Calculated properties

We ran r2SCAN meta-GGA on Cu3Sn (P6_3/mmc) and found that its average imaginary part of the interband relative permittivity (800–2500 nm) is 20.

When AcRhSbO (P4/nmm) is calculated with r2SCAN meta-GGA, the average imaginary part of the interband relative permittivity (800–2500 nm) is 5.7.

When InTe (Fm-3m) is calculated with r²SCAN+rVV10, the average imaginary part of the interband relative permittivity (800–2500 nm) is 0.00.

When Sc2MgAg3 (P-3m1) is calculated with r2SCAN meta-GGA, the average imaginary part of the interband relative permittivity (800–2500 nm) is 24.

We ran r2SCAN meta-GGA on SrIr6SiAs3 (P-6m2) and found that its average imaginary part of the interband relative permittivity (800–2500 nm) is 26.

We ran r2SCAN meta-GGA on Mg2AlGe (P21/m) and found that its average imaginary part of the interband relative permittivity (800–2500 nm) is 33.

When Ca4Ni3(CN)2C (C2/m) is calculated with r2SCAN meta-GGA, the average imaginary part of the interband relative permittivity (800–2500 nm) is 17.

We ran r2SCAN meta-GGA on Pt2Ge (Pnma) and found that its average imaginary part of the interband relative permittivity (800–2500 nm) is 19.